Calculated properties

N-type carriers in SrCa2Te3 (space group Immm, #71) was studied in r²SCAN+SOC, where its peak τ-scaled power factor σS²/τ at 300 K equals 10 ×10¹⁰ W/(m K² s), its peak τ-scaled power factor σS²/τ at 600 K equals 27 ×10¹⁰ W/(m K² s) and its peak τ-scaled power factor σS²/τ at 900 K equals 48 ×10¹⁰ W/(m K² s).